crystal; symmetry; system; method; result; lab value
NbCd3; Pm-3m; -; LDA+SOC; density of states within about 0.2 eV of the Fermi level 0.442 states/eV per atom; -
UCu2Ge2; P4/nmm; -; PBEsol+SOC; "density of states within about 0.2 eV of the Fermi level 1.410 states/eV per atom; largest spin moment on one atom 1.746 μB; largest orbital moment on one atom, in size 2.712 μB"; UCu2Ge2 (ThCr2Si2 type, I4/mmm): ordered moment = 1.6 μB (for U)
CaLuGaSi; Amm2; at the lattice parameters of CaLaGaSi; optB86b-vdW; density of states within about 0.2 eV of the Fermi level 0.696 states/eV per atom; -
TiAuZn; P4mm; -; r²SCAN+rVV10; "density of states within about 0.2 eV of the Fermi level 0.528 states/eV per atom; spin polarisation near the Fermi level 17.97 %; largest spin moment on one atom 0.807 μB"; -
Cu3Mg; Pm-3m; at the lattice parameters of Cu3Ag; DFT-LDA; "density of states within about 0.2 eV of the Fermi level 0.292 states/eV per atom; shear modulus (Hill average) 48.96 GPa; Young's modulus (Hill average) 130.2 GPa; elastic constant C11 154.6 GPa; elastic constant C12 113.8 GPa; elastic constant C44 86.73 GPa"; -
HfNbSe2Te2; C2/m; -1% biaxial strain in the (100) plane; r²SCAN+rVV10; "density of states within about 0.2 eV of the Fermi level 0.458 states/eV per atom; energy relative to the unstrained cell 2.077 meV/atom; mean in-plane stress, positive in tension -1.192 GPa"; -
Ta2WN3; Amm2; -; HSE; density of states within about 0.2 eV of the Fermi level 0.296 states/eV per atom; -
Ni5Au; P4/mmm; -; GGA-PBEsol; "density of states within about 0.2 eV of the Fermi level 1.588 states/eV per atom; spin polarisation near the Fermi level -75.90 %; shear modulus (Hill average) 78.65 GPa; Young's modulus (Hill average) 210.2 GPa; elastic constant C11 331.1 GPa; elastic constant C12 142.3 GPa"; -
Sr2GaAl; R3m; -; optB86b-vdW+U; density of states within about 0.2 eV of the Fermi level 0.555 states/eV per atom; -
HfTi4MoSi4; P4/m; -; DFT-LDA; density of states within about 0.2 eV of the Fermi level 0.480 states/eV per atom; -
Ag7Cu3 (110) surface; P4/mmm; thickness t = 8.1 Å; HSE; density of states within about 0.2 eV of the Fermi level 0.257 states/eV per atom; -
Hf6Si2P; P-62m; (10-10) surface, 18.6 Å film; GGA-PBEsol; density of states within about 0.2 eV of the Fermi level 0.567 states/eV per atom; -
Ir8Si; I4/mmm; -; MN15-L; density of states within about 0.2 eV of the Fermi level 1.129 states/eV per atom; -
AgZrPd2; P4/mmm; on the lattice of MgZrPd2; LDA+SOC; "density of states within about 0.2 eV of the Fermi level 0.687 states/eV per atom; mean Fermi velocity 3.963 10⁵ m/s"; -
ScCu5S; P4/mmm; -; DFT-LDA; density of states within about 0.2 eV of the Fermi level 0.520 states/eV per atom; -
Zn2In; Cmcm; -; r²SCAN; "density of states within about 0.2 eV of the Fermi level 0.309 states/eV per atom; Drude plasma energy (mean over directions) 10.55 eV; resistivity times mean free path, ρλ (mean over directions) 7.071 10⁻¹⁶ Ω m²"; -